Computed values

Q: What does r²SCAN+rVV10 give for non-crystalline SiO2–HfO2–Al2O3 (44.6 mol% SiO2, 41.1 mol% HfO2, 14.3 mol% Al2O3) (remark: a learned potential made the glass)?
A: The vibrational entropy (300 K) is 1.98 k_B per atom and the ZPVE is 87.4 meV/atom.

Task: estimate the r²SCAN+rVV10 result for non-crystalline Al2O3–SnO2–In2O3–Ga2O3 (26.7 mol% Al2O3, 47.3 mol% SnO2, 15.3 mol% In2O3, 10.7 mol% Ga2O3) (remark: a learned potential made the glass).
Answer: vibrational entropy (300 K) 2.14 k_B per atom and ZPVE 75.0 meV/atom

Task: estimate the r²SCAN+rVV10 result for non-crystalline Ta2O5–SrO–ZrO2–SiO2 (41.8 mol% Ta2O5, 25.5 mol% SrO, 25.5 mol% ZrO2, 7.1 mol% SiO2) (remark: a learned potential made the glass).
Answer: vibrational entropy (300 K) 2.50 k_B per atom and ZPVE 70.1 meV/atom

Q: What does r²SCAN+rVV10 give for non-crystalline Ta2O5–La2O3 (70 mol% Ta2O5, 30 mol% La2O3) (remark: a learned potential made the glass)?
A: The vibrational entropy (300 K) is 2.61 k_B per atom and the ZPVE is 67.2 meV/atom.

Task: estimate the r²SCAN result for a-Fe50Co31B13C6 (at.%) (remark: a learned potential made the glass).
Answer: vibrational entropy (300 K) 3.05 k_B per atom and ZPVE 47.6 meV/atom

Task: estimate the r²SCAN+rVV10 result for non-crystalline ZrO2–HfO2–TiO2–Ta2O5 (45.4 mol% ZrO2, 25.8 mol% HfO2, 25.8 mol% TiO2, 3.1 mol% Ta2O5) (remark: a learned potential made the glass).
Answer: vibrational entropy (300 K) 2.25 k_B per atom and ZPVE 70.3 meV/atom

Task: estimate the r²SCAN+rVV10 result for amorphous Hf57W38La5 oxide (remark: a learned potential made the glass).
Answer: vibrational entropy (300 K) 2.55 k_B per atom and ZPVE 70.5 meV/atom

Task: estimate the r²SCAN+rVV10 result for non-crystalline H7Si93 (2.303 g/cm3) (remark: a learned potential made the glass).
Answer: vibrational entropy (300 K) 2.38 k_B per atom and ZPVE 68.6 meV/atom

Q: What does r²SCAN give for non-crystalline W53Ta5B37N5 (at.%) (remark: a learned potential made the glass)?
A: The vibrational entropy (300 K) is 2.98 k_B per atom and the ZPVE is 58.4 meV/atom.

Q: What does r²SCAN+rVV10 give for non-crystalline Ge23Se46S31 (at.%) (remark: a learned potential made the glass)?
A: The vibrational entropy (300 K) is 4.44 k_B per atom and the ZPVE is 34.1 meV/atom.

Q: What does r²SCAN+rVV10 give for non-crystalline SiO2–Al2O3 (84.4 mol% SiO2, 15.6 mol% Al2O3) (remark: a learned potential made the glass)?
A: The vibrational entropy (300 K) is 1.70 k_B per atom and the ZPVE is 101 meV/atom.

Task: estimate the r²SCAN+rVV10 result for non-crystalline Al2O3–HfO2–SiO2–ZrO2 (43.9 mol% Al2O3, 25.9 mol% HfO2, 20.1 mol% SiO2, 10.1 mol% ZrO2) (remark: a learned potential made the glass).
Answer: vibrational entropy (300 K) 1.78 k_B per atom and ZPVE 86.8 meV/atom

Task: estimate the r²SCAN result for a-Zr68Nb22B10 (at.%) (remark: a learned potential made the glass).
Answer: vibrational entropy (300 K) 4.31 k_B per atom and ZPVE 30.8 meV/atom

Task: estimate the r²SCAN+rVV10 result for non-crystalline In2O3–GeO2 (55 mol% In2O3, 45 mol% GeO2) (remark: a learned potential made the glass).
Answer: vibrational entropy (300 K) 2.55 k_B per atom and ZPVE 66.2 meV/atom

Task: estimate the r²SCAN+rVV10 result for amorphous Si89Ca11 oxynitride with 27% N (remark: a learned potential made the glass).
Answer: vibrational entropy (300 K) 1.61 k_B per atom and ZPVE 103 meV/atom

Task: estimate the r²SCAN+rVV10 result for non-crystalline Si0.93Zr0.07O0.35N1.1 (remark: a learned potential made the glass).
Answer: vibrational entropy (300 K) 1.34 k_B per atom and ZPVE 107 meV/atom